Calculated properties

Compound  Symmetry  Functional  Conventional cell volume (hexagonal axes, 39 atoms) [Å³]
lead(II) arsenate  R-3m  DFT (r2SCAN)  565.5